r2SCAN predicts that YIr2Ge2 (P4/nmm) has a DOS at EF with SOC of 0.48 per eV per atom. r2SCAN predicts that Fe6Ni2Pt (C2/m) has a DOS at EF with SOC of 0.61 per eV per atom and a cohesive energy with SOC of 4.75 eV atom⁻¹. r2SCAN gives Ru5Pt7 (Cm) a DOS at EF with SOC of 0.90 per eV per atom and a cohesive energy with SOC of 5.56 eV atom⁻¹. r2SCAN predicts that NbMoIrPt (Pmmm) has a DOS at EF with SOC of 0.48 per eV per atom. r2SCAN gives Ni9SiSb2 (P4/mmm) a DOS at EF with SOC of 0.64 per eV per atom. r2SCAN gives Co8Ir (I4/mmm) a DOS at EF with SOC of 0.72 per eV per atom and a cohesive energy with SOC of 4.81 eV atom⁻¹. r2SCAN gives Ba8Ag2Au (C2/m) a DOS at EF with SOC of 0.86 per eV per atom. r2SCAN predicts that Ag6AuSn2 (C2/c) has a DOS at EF with SOC of 0.28 per eV per atom. r2SCAN predicts that Nb2PtSi2 (C2/m) has a DOS at EF with SOC of 0.19 per eV per atom and a cohesive energy with SOC of 6.16 eV atom⁻¹. r2SCAN gives BaAgAu2Si (P4/mmm) a DOS at EF with SOC of 0.33 per eV per atom. r2SCAN predicts that ScHf4Zr4 (I4/mmm) has a DOS at EF with SOC of 1.36 per eV per atom and a cohesive energy with SOC of 5.54 eV atom⁻¹. r2SCAN gives Ca2Ni3IrGa4 (P-4m2) a DOS at EF with SOC of 0.46 per eV per atom. r2SCAN gives Li2Mg3Ir2Al (P-4m2) a DOS at EF with SOC of 0.29 per eV per atom and a cohesive energy with SOC of 3.54 eV atom⁻¹. r2SCAN gives YNiCuSn (F-43m) a DOS at EF with SOC of 0.39 per eV per atom. r2SCAN gives FePt2 (Immm) a DOS at EF with SOC of 0.61 per eV per atom and a cohesive energy with SOC of 5.23 eV atom⁻¹. r2SCAN predicts that Hf2Ga3Al (Cmmm) has a DOS at EF with SOC of 0.30 per eV per atom.